When NiAu2AlO6 [C2/c] is calculated with r2SCAN+U, the mean Bader charge (Ni) is 1.47 e, the mean Bader charge (Au) is 1.22 e, the mean Bader charge (Al) is 2.58 e and the mean Bader charge (O) is -1.08 e.
We ran r2SCAN meta-GGA on MgPd5Ga2 [I4/mmm] and found that its mean Bader charge (Mg) is 1.60 e, its mean Bader charge (Pd) is -0.50 e and its mean Bader charge (Ga) is 0.45 e.
We ran r2SCAN+rVV10 on LaBr3 [#63] and found that its mean Bader charge (La) is 2.01 e and its mean Bader charge (Br) is -0.67 e.
We ran r2SCAN meta-GGA on Al4GeS7 [#31] and found that its mean Bader charge (Al) is 2.35 e, its mean Bader charge (Ge) is 1.02 e and its mean Bader charge (S) is -1.49 e.